Simulation summary

At the r2SCAN+U+rVV10 level, the rubidium strontium manganese chloride RbSrMnCl<sub>5</sub> (C2/c, No. 15) shows a saturation magnetization of 0.23 T.